Calculated properties

We ran r2SCAN on the (041) Zn₁₆AsSe₁₅ surface in No. 8 and found that its γ_surf is 0.38 J/m2.